First-principles data

Calculations on BiGaSb2S6 (R3m) with r2SCAN+D3(BJ) yield a lowest optical phonon at the zone centre (negative if imaginary) of -29.03 cm⁻¹.
With PET-OMat-S (machine-learned potential), we obtain for AuBiS2 (R-3m, No. 166) a lowest optical phonon at the zone centre (negative if imaginary) of 43.22 cm⁻¹.
Calculations on Cu4Zr2Se3S3 (Cm, No. 8) with DFT (r2SCAN) yield a lowest optical phonon at the zone centre (negative if imaginary) of 14.89 cm⁻¹.
With DFT (PBEsol), we obtain for Zr4TiIn (P4/mmm, No. 123) a lowest optical phonon at the zone centre (negative if imaginary) of 57.06 cm⁻¹.
With DFT (r2SCAN), we obtain for 1T-PdSe2 (P-3m1) (+2.25% shear strain between [0001] and [1-100]) a lowest optical phonon at the zone centre (negative if imaginary) of 130.1 cm⁻¹.
Calculations on GaAl4N2As3 (R3m, No. 160) (biaxially strained by +0.75% in the (0001) plane) with DFT (r2SCAN) yield a lowest optical phonon at the zone centre (negative if imaginary) of 52.25 cm⁻¹.
With DFT (r2SCAN), we obtain for Zn4As2IBr (I-4, No. 82) (+1.6% biaxial strain in (100), no Poisson relaxation) a lowest optical phonon at the zone centre (negative if imaginary) of 10.52 cm⁻¹, a mean electronic relative permittivity of 6.605 and a long-wavelength refractive index (mean over directions) of 2.570.
With PET-MAD-S 1.6 (machine-learned potential), we obtain for LiAgGa2Se3Te (P1) a lowest optical phonon at the zone centre (negative if imaginary) of 44.19 cm⁻¹.
Calculations on Rb2GeSeTe (P2_1/m, No. 11) with DFT (r2SCAN) yield a lowest optical phonon at the zone centre (negative if imaginary) of 25.04 cm⁻¹, a mean electronic relative permittivity of 5.052 and a long-wavelength refractive index (mean over directions) of 2.248.
Calculations on TaMoCo2 (Cmmm) with MACE-MPA-0 (machine-learned potential) yield a lowest optical phonon at the zone centre (negative if imaginary) of 47.28 cm⁻¹.
With DFT (r2SCAN), we obtain for Cs2PtI2Br2 (Pmm2, No. 25) a lowest optical phonon at the zone centre (negative if imaginary) of 44.57 cm⁻¹, a mean electronic relative permittivity of 2.930 and a long-wavelength refractive index (mean over directions) of 1.712.
With PET-OMAD-S (machine-learned potential), we obtain for HgPb3Se3Te (R3m, No. 160) (at a pressure of 6 GPa) a lowest optical phonon at the zone centre (negative if imaginary) of 29.80 cm⁻¹.